First-principles data

Q: What does PBE+D3(BJ) give for rhombohedral Al2SeTe in R3m?
A: The cell volume (hexagonal axes, 12 atoms) is 328.7 Å³.

Task: estimate the DFT-PBE result for UGa2 in P6/mmm.
Answer: conventional cell volume (Z = 1) 62.40 Å³

Q: What does LDA+U give for cubic BaMnO6SrZr in F-43m (remark: not the ground state)?
A: The volume of the conventional unit cell is 494.4 Å³, the number of formula units Z is 4 and the volume per atom is 12.36 Å³.

Q: What does DFT-r2SCAN give for MgZn4Se4Te in Imm2?
A: The volume of the unit cell is 491.2 Å³, the number of formula units Z is 2 and the volume per atom is 24.56 Å³.